DFT results

tetragonal ordered SrTe0.8S0.2 [#139] was studied in r²SCAN with spin–orbit coupling, where its valence-band spin splitting equals 0.00 meV, its valence-band spin-splitting constant equals 0.00 eV Å, its conduction-band spin splitting equals 0.00 meV and its conduction-band spin-splitting coefficient α equals 0.00 eV Å.
RbYHgTe3 [Cmcm] was studied in r²SCAN with spin–orbit coupling, where its valence-band spin splitting equals 0.00 meV, its valence-band spin-splitting constant equals 0.00 eV Å, its conduction-band spin splitting equals 0.00 meV and its conduction-band spin-splitting coefficient α equals 0.00 eV Å.
C15H15FN2OS [Cc] was studied in r²SCAN with spin–orbit coupling, where its valence-band spin splitting equals 0.00 meV and its conduction-band spin splitting equals 0.00 meV.
Within r²SCAN with spin–orbit coupling, tetragonal Cs2Rb5O2Cl3 [#139] is found to have a valence-band spin splitting of 0.00 meV, a valence-band spin-splitting constant of 0.00 eV Å, a conduction-band spin splitting of 0.00 meV and a conduction-band spin-splitting coefficient α of 0.00 eV Å.
CaMg(SO4)2 [P-3m1] was studied in r²SCAN with spin–orbit coupling, where its valence-band spin splitting equals 0.00 meV, its valence-band spin-splitting constant equals 0.00 eV Å, its conduction-band spin splitting equals 0.00 meV and its conduction-band spin-splitting coefficient α equals 0.00 eV Å.
KMgPO4 [P21/c] was studied in r²SCAN with spin–orbit coupling, where its valence-band spin splitting equals 0.00 meV, its valence-band spin-splitting constant equals 0.00 eV Å, its conduction-band spin splitting equals 0.00 meV and its conduction-band spin-splitting coefficient α equals 0.00 eV Å.
Within r²SCAN with spin–orbit coupling, tetragonal Tl2CdGeS4 [#121] is found to have a valence-band spin splitting of 0.00 meV, a conduction-band spin splitting of 0.00 meV and a conduction-band spin-splitting coefficient α of 0.12 eV Å.
tetragonal CsRbK2OI2 [#107] was studied in r²SCAN with spin–orbit coupling, where its valence-band spin splitting equals 0.00 meV and its conduction-band spin splitting equals 0.00 meV.
Within r²SCAN with spin–orbit coupling, triclinic Cs2Li2GeS4 [#2] is found to have a valence-band spin splitting of 0.00 meV, a valence-band spin-splitting constant of 0.00 eV Å, a conduction-band spin splitting of 0.00 meV and a conduction-band spin-splitting coefficient α of 0.00 eV Å.
CaLaAuSe3 [P21/m] was studied in r²SCAN with spin–orbit coupling, where its valence-band spin splitting equals 0.00 meV, its valence-band spin-splitting constant equals 0.00 eV Å, its conduction-band spin splitting equals 0.00 meV and its conduction-band spin-splitting coefficient α equals 0.00 eV Å.
BaSr2WN4 [Pmn21] was studied in r²SCAN with spin–orbit coupling, where its valence-band spin splitting equals 0.00 meV, its valence-band spin-splitting constant equals 0.09 eV Å and its conduction-band spin splitting equals 0.00 meV.
monoclinic C10H12AgN5O3 [#15] was studied in r²SCAN with spin–orbit coupling, where its valence-band spin splitting equals 0.00 meV, its valence-band spin-splitting constant equals 0.00 eV Å, its conduction-band spin splitting equals 0.00 meV and its conduction-band spin-splitting coefficient α equals 0.00 eV Å.
rhombohedral K2TlInCl6 [#146] was studied in r²SCAN with spin–orbit coupling, where its valence-band spin splitting equals 0.00 meV, its conduction-band spin splitting equals 0.00 meV and its conduction-band spin-splitting coefficient α equals 0.11 eV Å.
orthorhombic Rb3Al2Bi3 [#63] was studied in r²SCAN with spin–orbit coupling, where its valence-band spin splitting equals 0.00 meV, its valence-band spin-splitting constant equals 0.00 eV Å, its conduction-band spin splitting equals 0.00 meV and its conduction-band spin-splitting coefficient α equals 0.00 eV Å.
Within r²SCAN with spin–orbit coupling, hexagonal Li2O2 (lithium peroxide) [#187] is found to have a valence-band spin splitting of 0.00 meV and a conduction-band spin splitting of 0.00 meV.
monoclinic NaAgP2O6 [#15] was studied in r²SCAN with spin–orbit coupling, where its valence-band spin splitting equals 0.00 meV, its valence-band spin-splitting constant equals 0.00 eV Å, its conduction-band spin splitting equals 0.00 meV and its conduction-band spin-splitting coefficient α equals 0.00 eV Å.